Compound  Space group  Theory  Result
Ta2Te3S  P-1  r2SCAN+rVV10  energy above hull 51 meV/atom; cohesive energy 5.13 eV/atom; states at Fermi level 0.36 per eV per atom; unenhanced Sommerfeld coefficient 5.16 mJ/(mol K²); density 8.45 g/cm³; formation energy with spin-orbit coupling -0.590 eV/atom
Mg2Pd3Zn2  Cmmm  r²SCAN  energy above hull 82 meV/atom; cohesive energy 3.20 eV/atom; states at Fermi level 0.28 per eV per atom; unenhanced Sommerfeld coefficient 4.69 mJ/(mol K²); density 7.63 g/cm³
Li4Au2CdGe  P-4m2  r²SCAN  energy above hull 4 meV/atom; cohesive energy 2.72 eV/atom; states at Fermi level 0.28 per eV per atom; unenhanced Sommerfeld coefficient 5.20 mJ/(mol K²); density 7.99 g/cm³; formation energy with spin-orbit coupling -0.470 eV/atom
La2Sc2Pt2O  I4/mmm  r²SCAN  energy above hull 0.0 meV/atom; cohesive energy 6.04 eV/atom; states at Fermi level 0.64 per eV per atom; unenhanced Sommerfeld coefficient 10.50 mJ/(mol K²); density 8.82 g/cm³; formation energy with spin-orbit coupling -1.735 eV/atom